Calculated properties

When CsRb2CeF6 (space group P21/c, monoclinic) is calculated with r2SCAN+U, the energy above the convex hull is 30 meV per atom and the density is 3.96 g/cm3.

We ran r2SCAN on NiAs-type PtSn (space group P63/mmc) and found that its imaginary dielectric function ε2 (interband only) at 0.5 eV is 7.4, its imaginary dielectric function ε2 (interband only) at 0.75 eV is 9.4, its imaginary dielectric function ε2 (interband only) at 1 eV is 12, its imaginary dielectric function ε2 (interband only) at 1.25 eV is 17, its imaginary dielectric function ε2 (interband only) at 1.5 eV is 22 and its imaginary dielectric function ε2 (interband only) at 2 eV is 11.

When calcium magnesium oxide (CaMgO2) (space group P4/nmm, tetragonal) is calculated with MACE-MPA-0+D3(BJ) (machine-learned potential), the cell volume per atom is 12.9 Å^3/atom.

When SrMgCuSi2 (space group I-4m2, tetragonal) is calculated with r2SCAN, the cell volume per atom is 19.7 Å^3/atom.

We ran r2SCAN+D4 on CsKAuSb (space group P21/m, monoclinic) (at 2 GPa) (remark: doubtful) and found that its ⟨ε∞⟩ is 6.991 and its n∞ (orientational average) is 2.644.

We ran r2SCAN on Y4Pd2O (space group P21/m, monoclinic) and found that its electric field gradient (EFG) Vzz at oxygen nuclei is 0.40 ×10²¹ V/m², its asymmetry parameter η of the O EFG tensor is 0.45, its modulus of the oxygen nuclear quadrupole coupling e²Qq/h is 0.248 MHz and its frequency of the uppermost O NQR line is 0.072 MHz.

When Ni4PdPt3 (space group P4mm) is calculated with r2SCAN, the electric field gradient (EFG) Vzz at palladium nuclei is 0.72 ×10²¹ V/m², the asymmetry parameter η of the Pd EFG tensor is 0.00, the modulus of the palladium nuclear quadrupole coupling e²Qq/h is 11.5 MHz and the frequency of the uppermost Pd NQR line is 3.45 MHz.

When Sr3RuO6 (space group R-3, rhombohedral) (absolute temperature 600 K) is calculated with r2SCAN, the median heat-carrier MFP is 25 nm, the median group velocity of heat-carrying phonons is 2.7 km/s and the median heat-carrier lifetime is 8.9 ps.

When a (001) slab of NbSn2 (space group I4/mmm, tetragonal) (13.9 Å thick layer) is calculated with HSE06, the computed VBM–CBM gap is 0.00 eV. In experiments on bulk NbSn2 (Fddd), the band gap is 0 eV (a metal, no gap).

We ran r2SCAN on Cu2Zn (space group Cmcm, orthorhombic) and found that its stiffness matrix element C11 is 218 GPa, its stiffness matrix element C12 is 133 GPa, its stiffness matrix element C13 is 85.6 GPa, its stiffness matrix element C22 is 218 GPa, its stiffness matrix element C23 is 82.4 GPa and its stiffness matrix element C33 is 258 GPa.

When nickel tellurite (NiTeO3) (space group Pnma, orthorhombic) is calculated with HSE06, the ε_inf is 5.04, the optical refractive index is 2.24, the birefringence is 0.156, the sub-gap reflectivity R is 0.147 and the clamped-ion polarisability is 8.04 Å³ per formula unit.

When ZrAl3-type Pd3In (space group I4/mmm) (-1% biaxial strain in the (100) plane) is calculated with OFR2, the cell volume per atom is 15.6 Å^3/atom.

When a Mo interstitial in zinc telluride (ZnTe) (at the chemical potential limit most favorable to the defect) is calculated with r2SCAN+rVV10 with HSE06 band edges, the formation energy at the VBM for charge state -3 is 11.70 eV.

We ran HSE06 on Zn4Ga3Al5O16 (space group P2) and found that its E_form is -2.43 eV/atom.

We ran r2SCAN on Ca2Pd5Zn5 (space group Pmmm, orthorhombic) and found that its Ca 3d PDOS at EF (states/eV/Ca atom) is 0.30, its Pd 4d PDOS at EF (states/eV/Pd atom) is 0.14 and its Zn 3d PDOS at EF (states/eV/Zn atom) is 0.008.

We ran HSE06 on As incorporated on the N sublattice next to Be incorporated on the Ga sublattice in gallium(III) nitride (GaN) (remark: As_N–Be_Ga(+4) can rearrange into a lower defect; As_N–Be_Ga(+4) has rearranged away from the named sites; As_N–Be_Ga(+4) may not be converged; As_N–Be_Ga can rearrange into a lower defect) and found that its (4+/2+) defect level above the top of the valence band is 0.24 eV and its (4+/2+) defect level below the bottom of the conduction band is 2.96 eV.

When SrGaAlS4 (space group P4/nbm) is calculated with r2SCAN, the cell volume per atom is 23.8 Å^3/atom.

When Dy4MgRh (space group F-43m, cubic) is calculated with r2SCAN, the abs. cross section per particle volume (small sphere in water, 400–700 nm) is 16 μm²/μm³ and the abs. cross section per particle volume (small sphere in water, 700–1350 nm) is 5.8 μm²/μm³.

When Zr3TiC2Sb2 (space group P3m1, trigonal) is calculated with r2SCAN, the imaginary dielectric function ε2 (interband only) at 3 eV is 12 and the imaginary dielectric function ε2 (interband only) at 5 eV is 11.

We ran r2SCAN on Y3InN (space group Pm-3m, cubic) and found that its number of electrons in occupied 2p states per N atom is 4.1 and its centre of gravity of the occupied N 2p states with respect to the Fermi energy is -4.01 eV.

We ran GAM on V2Sn (space group I4/mmm, tetragonal) ((100) plane strained biaxially by +2%, remaining dimensions unchanged) and found that its lowest zone-center optical phonon frequency (negative if imaginary) is 183.9 cm^-1.

When MgCrPt2 (space group P4/mmm, tetragonal) is calculated with r2SCAN, the cell volume per atom is 15.2 Å^3/atom.

When Sc2V3O8 (space group C2/m) is calculated with r2SCAN, the cell volume per atom is 10.9 Å^3/atom.

When Ba3Cr2S6 (space group R-3c, rhombohedral) (absolute temperature 300 K) is calculated with r2SCAN, the median heat-carrier MFP is 24 nm, the median group velocity of heat-carrying phonons is 2.4 km/s and the median heat-carrier lifetime is 9.5 ps.

We ran r2SCAN on MgZrIrCu (space group F-43m, cubic) and found that its lowest zone-center optical phonon frequency (negative if imaginary) is 108.3 cm^-1.

We ran r2SCAN on Zr4Pt (space group I4/m, tetragonal) and found that its ωp is 3.90 eV, its root-mean-square Fermi velocity is 3.76 ×10⁵ m/s, its ρ·λ is 12.8 ×10⁻¹⁶ Ω m², its min. plasma freq. is 3.50 eV, its max. plasma freq. is 4.58 eV and its ρλ along the most favorable axis is 9.21 ×10⁻¹⁶ Ω m².

When PdCu2Sn2 (space group P-6m2) is calculated with PBEsol, the lowest zone-center optical phonon frequency (negative if imaginary) is 38.82 cm^-1.

We ran r2SCAN+rVV10 on C7H8ClNO6 (space group P-1, triclinic) and found that its stiffness matrix element C45 is 2.1 GPa, its stiffness matrix element C46 is -1.8 GPa and its stiffness matrix element C56 is -3.4 GPa.

When holes in Sr2AlNbO6 (space group Fm-3m) is calculated with r2SCAN with spin–orbit coupling, the peak τ-scaled power factor σS²/τ at 300 K is 32 ×10¹⁰ W/(m K² s), the peak τ-scaled power factor σS²/τ at 600 K is 68 ×10¹⁰ W/(m K² s) and the peak τ-scaled power factor σS²/τ at 900 K is 90 ×10¹⁰ W/(m K² s).

When the (100) surface of Zr2ZnN (space group Cmcm) (4.9 Å film) is calculated with r2SCAN, the average distance from each atom to its closest neighbor is 2.284 Å, the slab thickness d between the centres of the outermost atoms is 3.350 Å and the minimum nearest-neighbour distance is 2.119 Å.

When a (132) slab of MnFe5Al6 (space group Cmmm, orthorhombic) (MnFe5Al6-terminated, with MnFe5Al6 beneath) is calculated with r2SCAN, the displacement of surface aluminum atoms away from the middle of the slab is 0.18 Å, the displacement of surface iron atoms away from the middle of the slab is -0.13 Å and the displacement of surface manganese atoms away from the middle of the slab is 0.09 Å.

When InAlS3 (space group Cmc21, orthorhombic) is calculated with r2SCAN+rVV10, the electron effective mass parallel to the layers is 0.39 m0, the electron effective mass mn* (density of states) is 0.38 m0, the effective conduction band density of states (300 K) is 5.9e+18 cm⁻³, the energy separation to the next conduction band is 0.81 eV, the hole mass is 1.3 m0 and the effective mass of holes within the layers is 1.9 m0.